Calculated properties

- Bi2CaLi4 [R-3m]: r2SCAN shifted to the HSE06 gap+SOC ordinary index n_o at 589 nm (E ⊥ c) 4.31, RI at 589 nm (along c) 4.76
- Pd3Si3Ti2Zr [P3m1]: PET-OMat-S (machine-learned potential) average volume per atom 17.5 Å3/atom
- Mo2STe3 [P3m1], point defect V_Te (q = 0) (site 3 of 3), 24-atom supercell, elemental reference states: rev-vdW-DF2 ΔE_f 2.39 eV
- S2Y [Pnma]: r2SCAN+SOC VB spin splitting 0.00 meV, spin-splitting coefficient α_VB 0.00 eV Å, conduction band spin-splitting energy 0.00 meV, SOC-induced spin-splitting parameter α (conduction band) 0.00 eV Å